Computed values

Task: estimate the HSE result for Ag on In's site in amorphous In2O3 (remark: this method failed its lab check; a learned potential made the glass; often metastable).
Answer: standard deviation over sites of the transition level above valence band (-1/-2) 0.31 eV